First-principles data

[DFT-r2SCAN] triclinic BaZn₂B₂O₆ (space group P-1): shortest B–O bond length = 1.36 Å, shortest Zn–O bond length = 1.89 Å, shortest Ba–O bond length = 2.69 Å
[DFT-r2SCAN] hexagonal Bi₂IrTi₆ (space group P-62m): shortest Ti–Ir bond length = 2.53 Å, shortest Ti–Bi bond length = 2.89 Å
[r2SCAN+U] rhombohedral iron(III) selenate (space group R-3): shortest Se–O bond length = 1.63 Å, shortest Fe–O bond length = 1.99 Å
[DFT-r2SCAN] UNpSbN2 (space group I4mm): shortest U–N bond length = 2.21 Å, shortest Np–N bond length = 2.31 Å, shortest Np–Sb bond length = 3.37 Å
[DFT-r2SCAN] tetragonal Co₂ScGe₂ (space group I4/mmm): shortest Co–Ge bond length = 2.29 Å, shortest Sc–Ge bond length = 2.97 Å
[r2SCAN+rVV10] Tl3LaY2S6 (space group C2/m): shortest Y–S bond length = 2.75 Å, shortest La–S bond length = 2.87 Å, shortest Tl–S bond length = 3.17 Å
[DFT-r2SCAN] cubic PdFe₂ (space group Fd-3m): d_NN(Fe–Fe) = 2.40 Å, shortest Fe–Pd bond length = 2.82 Å
[DFT-r2SCAN] Ba3CaRu2O9 (space group P63/mmc): shortest Ru–O bond length = 1.88 Å, shortest Ca–O bond length = 2.24 Å, shortest Ba–O bond length = 2.93 Å
[DFT-r2SCAN] tetragonal Ru₂CaP₂ (space group I4/mmm): shortest Ru–P bond length = 2.32 Å, shortest Ca–P bond length = 3.16 Å
[r2SCAN+rVV10] orthorhombic K₃AsSe₄ (space group Pnma): shortest As–Se bond length = 2.32 Å, shortest K–Se bond length = 3.21 Å
[r2SCAN+rVV10] orthorhombic PbLiK₂Br₅ (space group Cmc2₁): shortest Li–Br bond length = 2.43 Å, shortest Pb–Br bond length = 2.93 Å, shortest K–Br bond length = 3.23 Å
[DFT-r2SCAN] AlVO4-type AlPO4 (space group P-1): shortest P–O bond length = 1.49 Å, shortest Al–O bond length = 1.76 Å
[DFT-r2SCAN] rhombohedral PtCa₃NaO₆ (space group R-3c): shortest Pt–O bond length = 1.99 Å, shortest Na–O bond length = 2.34 Å, shortest Ca–O bond length = 2.37 Å
[DFT-r2SCAN] MgGaAl3 (space group P21/m): shortest Ga–Al bond length = 2.59 Å, shortest Mg–Ga bond length = 2.84 Å
[r2SCAN+rVV10] monoclinic SnCdAg₂Se₄ (space group Pm): shortest Sn–Se bond length = 2.52 Å, shortest Ag–Se bond length = 2.57 Å, shortest Cd–Se bond length = 2.57 Å
[DFT-r2SCAN] tetragonal Pt₂FeV (space group P4/mmm): shortest V–Pt bond length = 2.68 Å, d_NN(Fe–Fe) = 2.71 Å